Task: estimate the r2SCAN result for ScIr2Al (P4/mmm).
Answer: energy above hull (E_hull) 21 meV/atom, atomization energy per atom 6.54 eV/atom, N(EF) 0.11 per eV per atom, bare linear specific-heat coefficient γb 1.00 mJ/(mol K²), volumetric mass density 12.72 g/cm^3 and formation energy E_f calculated with spin–orbit coupling (SOC) -1.048 eV/atom

Q: What does r2SCAN give for Ti4Al5 (I4/mmm)?
A: The energy above hull (E_hull) is 64 meV/atom, the atomization energy per atom is 4.47 eV/atom, the N(EF) is 0.73 per eV per atom, the bare linear specific-heat coefficient γb is 15.48 mJ/(mol K²) and the volumetric mass density is 3.75 g/cm^3.

Q: What does r²SCAN+U give for KPu2F8 (C2/m)?
A: The energy above hull (E_hull) is 14 meV/atom, the N(EF) is 0.76 per eV per atom, the bare linear specific-heat coefficient γb is 19.8 mJ/(mol K²), the volumetric mass density is 6.78 g/cm^3 and the DOS at the Fermi level (SOC included) is 0.76 per eV per atom.

Q: What does r2SCAN give for Pd9PtSn2 (P4/mmm)?
A: The energy above hull (E_hull) is 23 meV/atom, the atomization energy per atom is 4.42 eV/atom, the N(EF) is 0.61 per eV per atom, the bare linear specific-heat coefficient γb is 17.2 mJ/(mol K²), the volumetric mass density is 12.29 g/cm^3 and the formation energy E_f calculated with spin–orbit coupling (SOC) is -0.326 eV/atom.